GeHfO3 in Amm2, No. 38 | MACE-MPA-0 (machine-learned potential) | unit cell volume 142.4 Å³ | number of atoms in the cell 10 | volume per atom 14.24 Å³
wurtzite HgTe in P63mc | PBE+D3 | unit cell volume (Z = 2) 142.3 Å³ | volume per atom 35.57 Å³